| Compound | Space group | Method | Total magnetic moment [μB/formula unit] |
|---|---|---|---|
| monoclinic C8H20Cl4CuN2O4 | P2_1/c | r²SCAN+rVV10 | 1.00 |